Calculated properties

majindeite (Mg2Mo3O8), (11-20) face / r2SCAN+U / surface ionization energy 6.1 eV
ordered Ge0.25Si0.75 in P-4m2, tetragonal, (100) face, terminated by 2 Si over GeSi, from the bulk band edges / HSE06 / surface ionization energy 5.4 eV
Ba2As2S5 in Pca21, orthorhombic, (100) face, terminated by S (out of AsS) over As (out of AsS) and S, from the bulk band edges / HSE06 / surface ionization energy 5.8 eV
Ge4Te3S in P2/c, (001) surface, ending in Ge over Ge and Te3S, from the bulk band edges / HSE06 / surface ionization energy 4.4 eV
Mn(H2PO4)2·2H2O in P21/c, monoclinic, (011) face, terminated by half a layer of H4O2 over O, PO, H, HO, O, half a layer of H4O2 and H, from the bulk band edges / r2SCAN+U+rVV10 / surface ionization energy 5.4 eV
orthorhombic distrontium silicide in Pnma, orthorhombic, (101) face, terminated by Sr over Si, from the bulk band edges / r²SCAN / surface ionization energy 2.7 eV
NaInS2 in R-3m, rhombohedral, (01-12) face, terminated by S over NaIn, from the bulk band edges / r²SCAN / surface ionization energy 6.9 eV
LiCa2C3H in P4/mbm, tetragonal, (110) face, terminated by Ca over C, from the bulk band edges / HSE06 / surface ionization energy 3.2 eV
nowackiite (Cu6Zn3As4S12), (10-11) face, terminated by S over Cu and Zn, from the bulk band edges / r²SCAN / surface ionization energy 5.9 eV
ordered MoS0.5Te1.5, Se atom occupying a Te lattice site (Se_Te) (site 2 of 3) in a sheet, 1-in-18 replacement / PBEsol (remark: doubtful) / ionization potential 5.2 eV
CaLa2Th(BO3)4 in P-1, triclinic, (011) face / r²SCAN / surface ionization energy 6.0 eV
Ho2O3 (holmium sesquioxide) in Ia-3, cubic, (111) face, terminated by 3 O over 3 O and 3 O, from the bulk band edges / r²SCAN (remark: 4f levels left out) / surface ionization energy 6.3 eV
Ca3Si2P4 in P21/c, (010) surface, ending in Ca2P over P, from the bulk band edges / HSE06 / surface ionization energy 4.7 eV
cubic zirconium(IV) oxide in Fm-3m, cubic, (211) face, terminated by O (out of ZrO2) over ZrO (out of ZrO2) and ZrO2, from the bulk band edges / r²SCAN / surface ionization energy 7.9 eV
Zn3Ta2O8 in C2/c, monoclinic, (001) face, terminated by half a layer of Zn over O, O, Ta, 2 O, Zn, 2 O, Ta, O, O, 2 Zn and O, from the bulk band edges / r²SCAN / surface ionization energy 7.8 eV
La2Zr2O7 (lanthanum zirconium oxide) in C2/m, monoclinic, (111) face, terminated by O over O and La, from the bulk band edges / r²SCAN / surface ionization energy 5.9 eV
BaMg2O3 in Immm, orthorhombic, (001) face, terminated by Mg over O, from the bulk band edges / r²SCAN / surface ionization energy 4.4 eV
β-Ga2O3 in C2/m, (20-1) surface, ending in Ga over O, from the bulk band edges / HSE06 / surface ionization energy 9.2 eV
In7Se10 in R32, rhombohedral, (11-20) face, terminated by 2 Se over 2 In, from the bulk band edges / HSE06 / surface ionization energy 6.6 eV
InAl2B2As5 in Cm, monoclinic, (010) face, 7.5 Å thick film / HISS / surface ionization energy 5.9 eV
monoclinic praseodymium aluminium borate, (11-1) face, terminated by 2 O over O, Al, O and B3O2, from the bulk band edges / r²SCAN (remark: 4f levels left out) / surface ionization energy 7.5 eV
Cs3HgBr5 in Pnma, (010) surface, ending in Cs over Br, from the bulk band edges / r2SCAN+rVV10 / surface ionization energy 5.0 eV
tetragonal yttrium oxide fluoride in P4/nmm, tetragonal, (101) face, terminated by F over O, from the bulk band edges / r²SCAN / surface ionization energy 4.9 eV
WMo2S5Te in Cm, monoclinic, 2D slab, layer count 3 / r2SCAN+D3(BJ) (remark: doubtful) / surface ionization energy 3.8 eV